Simulation summary

Sc$_{8}$Te$_{7}$Se$_{5}$ (Pm, no. 6) by DFT (PBEsol) => unit-cell volume 465.5 Å³, number of formula units Z 1